## V2MoCr8 (space group No. 12)
r²SCAN results
formation energy per atom: 0.06 eV per atom

## Sc3VO (space group No. 123)
r²SCAN results
average interband ε₂ between 800 and 2500 nm: 21

## KBa3NbO6 (space group No. 167)
r²SCAN results
number of 3p electrons per potassium atom in filled states: 6.0
centre of gravity of the occupied K 3p states with respect to the top of the valence band: -11.96 eV
number of 5p electrons per barium atom in filled states: 5.9
centre of gravity of the occupied Ba 5p states with respect to the top of the valence band: -10.64 eV
number of 4d electrons per niobium atom in filled states: 2.6
centre of gravity of the occupied Nb 4d states with respect to the top of the valence band: -2.70 eV

## Na3NbS4 (space group Fdd2)
r²SCAN results
formation energy per atom: -1.32 eV per atom

## RbRe2O4F7 (space group No. 13)
r2SCAN+rVV10 results
abs(CQ) for Re: 1579 MHz
maximum rhenium nuclear quadrupole resonance (NQR) frequency: 468 MHz

## Rb2GeCl4F2 (space group No. 12)
r2SCAN+rVV10 shifted to the HSE06 gap results
long-wavelength limit of the optical refractive index n∞: 1.64
electronic contribution to the dielectric constant: 2.68
optical constant n at 589 nm: 1.66
long-wavelength refractive-index anisotropy: 0.077
589 nm birefringence: 0.086
Abbe number Vd: 49

## TlMnP3O9 (space group No. 62)
r2SCAN+U results
effective mass of electrons along the crystallographic a axis: 0.91 m0
electron effective mass me* along the b direction: 1.1 m0
electron m* (∥ c): 14 m0

## CsSb (space group No. 19)
r2SCAN+rVV10 results
hull distance: 0.0 meV/atom
E_coh: 2.41 eV per atom
D_calc: 4.57 g/cm3
formation energy with SOC: -0.624 eV per atom
observed: density 4.58 g/cm³ (X-ray)

## LiSb3O4Br2 (space group No. 38), on the lattice of LiSb3O4Cl2
SevenNet-l3i5+D3(BJ) (machine-learned potential) results
bulk elastic modulus: 76 GPa

## V3O5F (space group Pmn21)
r²SCAN results
net magnetization: 0.44 Bohr magnetons per atom

## Cu3Si (space group No. 25)
r²SCAN results
density of electronic states at εF: 0.26 per eV per atom

## KLiV2O6 (space group C2/c)
HSE results
calculated Eg: 4.57 eV

## ordered In0.5Al0.5Sb (space group No. 115)
r²SCAN results
a-axis length: 4.498 Å
lattice parameter c: 12.73 Å
D_calc: 4.968 g/cm3
mean nearest-neighbor separation: 2.738 Å

## Fe4Ni15Sb (space group No. 123)
r²SCAN results
Vzz(Sb): 6.68 ×10²¹ V/m²
asymmetry parameter of the electric field gradient at Sb: 0.00
abs(CQ) for Sb: 87.7 MHz
maximum antimony nuclear quadrupole resonance (NQR) frequency: 26.3 MHz

## Ag2CdSiSe3S (space group No. 8), point defect F_Se, site 2a at 0.67 0 0.24, in the growth that favours it most
r2SCAN+rVV10 with HSE06 band edges results
remark: further charges may be stable
energy of formation for net charge +1 with the electron chemical potential at the VBM: 0.55 eV
energy of formation for net charge -1 with the electron chemical potential at the VBM: 3.47 eV

## Cr2GaGe (space group No. 11)
r²SCAN results
cell volume per atom: 16.0 Å³ per atom